DFT results

Compound & Space group & Case & Theory & Result \\
\hline
orthorhombic Cs$_2$MoO$_2$F$_4$ & Imm2, orthorhombic & - & r²SCAN & D$_{calc}$ 4.08 g cm⁻³; cohesive energy of the solid 4.60 eV per atom \\
MgPtGe & Pnma & no spin & r²SCAN & D$_{calc}$ 9.51 g cm⁻³; cohesive energy of the solid 4.40 eV per atom; DOS(E$_F$) 0.289 per eV per atom \\
hexagonal SrAlSi & P6$_3$/mmc, hexagonal & - & PBEsol & D$_{calc}$ 3.27 g cm⁻³; DOS(E$_F$) 0.43 per eV per atom \\
rhombohedral SrCdS$_2$ & R-3m, rhombohedral & - & r²SCAN & D$_{calc}$ 4.64 g cm⁻³ \\